DFT results

PdF4 [Cmce], sheet, 1 layer
functional: HISS
surface ionization energy: 11.74 eV